Calculated properties

Formula & Symmetry & Functional & Result \\
\hline
Ga3B2P3Sb2 & R3m & PBEsol & unit-cell volume (hexagonal axes, Z = 3) 577.6 Å³ \\
Nb3Au & P4/mmm & OFR2 & conventional cell volume 69.92 Å³; number of atoms in the cell 4 \\
indium tantalate (InTaO4) & Cmmm & r2SCAN & cell volume V 149.0 Å³; number of atoms in the cell 12 \\
SrGaO & P4/nmm & r2SCAN & volume of the unit cell 122.5 Å³; number of formula units Z 2 \\
nitrous oxide (N2O) & Pnma & rev-vdW-DF2 & cell volume 183.1 Å³; number of formula units Z 4 \\
HfNb2C3 & P-3m1 & PBEsol & conventional cell volume (Z = 2) 160.6 Å³ \\
Pt2CoNi4Al7 & Pm & r2SCAN & unit cell volume (Z = 1) 174.7 Å³; volume per atom 12.48 Å³ \\
AlB2-type scandium diboride & - & LAK & unit-cell volume (Z = 1) 30.45 Å³ \\
CaCo3V4O12 & Im-3 & r2SCAN & volume of the unit cell (Z = 2) 392.2 Å³; volume per atom 9.806 Å³ \\
HfGe2Si3N8 & C2 & PBEsol & cell volume (28 atoms) 304.6 Å³ \\
rock-salt barium sulfide & Fm-3m & PBE & volume of the unit cell (8 atoms) 265.4 Å³; volume per atom 33.17 Å³ \\
AlSb & F-43m & PBEsol & unit-cell volume 233.4 Å³; number of formula units Z 4 \\
Lu2Si3N4O3 & P-421m & r2SCAN & unit-cell volume (Z = 2) 274.2 Å³ \\
Cu2HgIn2Se3S2 & Cm & PET-OMAD-S (machine-learned potential) & unit cell volume (20 atoms) 469.6 Å³; volume per atom 23.48 Å³ \\
TaMo2CN2 & P-6m2 & PBEsol & volume of the unit cell 61.30 Å³; number of atoms in the cell 6 \\
Cu4ZnCdO8 & F-43m & r2SCAN & unit cell volume 602.8 Å³; number of formula units Z 4 \\
Ir7Rh2 & P-31m & MACE-MPA-0 (machine-learned potential) & cell volume (Z = 1) 128.6 Å³ \\
Pb2Sn8SeSTe8 & Cmmm & rev-vdW-DF2 & conventional cell volume 1315 Å³; number of atoms in the cell 40 \\
Fe5GaAl2 & P4/mmm & PET-OMat-S (machine-learned potential) & cell volume V 188.4 Å³; number of atoms in the cell 16; volume per atom 11.77 Å³ \\
HfNiSi & F-43m & PBEsol & cell volume (Z = 4) 188.6 Å³; volume per atom 15.71 Å³ \\
Mg2AuBS4 & I-42m & HSE06 & volume of the unit cell (Z = 2) 306.2 Å³; volume per atom 19.14 Å³ \\
BaTaO3 & Pm-3m & HSE06 & unit cell volume (5 atoms) 67.96 Å³ \\
aluminum niobate (AlNbO4) & I41md & PBEsol & unit cell volume (Z = 4) 246.9 Å³; volume per atom 10.29 Å³ \\
BaInAsO & Cmc21 & r2SCAN & unit cell volume 414.7 Å³; number of atoms in the cell 16 \\